compound  space group  theory  result
SrLaAlS4  P21/m  r2SCAN meta-GGA  hydrostatic pressure coefficient of the energy gap -81.1 meV/GPa; computed dE_g/d ln V 3.43 eV; bulk modulus 42.4 GPa
Pt$_2$PdSc$_3$  P4/mmm  r2SCAN meta-GGA  computed energy band gap 0.00 eV